Computed values

Crystal; Space group; System; Theory; Remark; Result; expt.
La3Zn4Si2; No. 189; -; DFT-PBEsol; -; "elastic stiffness coefficient c33 133.5 GPa; elastic stiffness coefficient c44 61.10 GPa; Voigt-Reuss-Hill Poisson ratio ν_VRH 0.321"; -
Ba2SeH2; P-3m1; -; WC; -; me* 0.64 m₀; -
Ba2Au6InSi; No. 166; -; DFT-r2SCAN; -; "optical dielectric constant (real part, 633 nm) -8.4; imaginary part of the relative permittivity at 633 nm 14"; -
Cs3W2Cl9; P63/mmc; -; r2SCAN+U+rVV10; -; "Cs 5p orbital occupancy per atom 6.0; occupied Cs 5p band center relative to the valence band maximum -6.99 eV; W 5d orbital occupancy per atom 4.5; occupied W 5d band center relative to the valence band maximum -2.68 eV; Cl 3p orbital occupancy per atom 5.5; occupied Cl 3p band center relative to the valence band maximum -2.71 eV"; -
tetragonal zirconium(IV) oxide; -; [100]–[001] shear strain: +3%; DFT-PBEsol; -; calculated E_gap 3.98 eV; unstrained ZrO2 (tetragonal, P42/nmc): band gap 5.8 eV
TiV3N4; No. 221; -; DFT-PBEsol; doubtful: the cell and its end members may not have kept one structure; excess enthalpy over a mechanical mixture of Fm-3m TiN and Fm-3m VN 3.723 meV/atom; -
SrMg5Br12; No. 12; -; r2SCAN+rVV10; -; "first-neighbor distance r(Mg–Br) 2.67 Å; first-neighbor distance r(Sr–Br) 2.98 Å"; -
MgPTe3; C2/m; -; r2SCAN+rVV10; -; elastic constant C46 -1.1 GPa; -